Calculated properties

Y3SbTe2 (Immm, #71) | r²SCAN+rVV10 | states at Fermi level with spin-orbit coupling 0.47 per eV per atom
Nb2Pt (P42/mnm) | r2SCAN | states at Fermi level with spin-orbit coupling 0.90 per eV per atom | cohesive energy with spin-orbit coupling 6.49 eV/atom